r²SCAN with HSE06 band edges run on Ca2Ge3O8 in C2/m, Li on Ca's site, in the growth that favours it most (remark: further charges may be stable) finished: formation energy with Fermi level at valence band top (charge +1) = 1.68 eV, formation energy with Fermi level at valence band top (charge 0) = 1.74 eV, formation energy with Fermi level at valence band top (charge -1) = 3.31 eV
r²SCAN with HSE06 band edges run on CdGa4As4S in R3m, rhombohedral, As_S center, in the growth that favours it most finished: formation energy with Fermi level at valence band top (charge 0) = 0.95 eV, formation energy with Fermi level at valence band top (charge -1) = 0.99 eV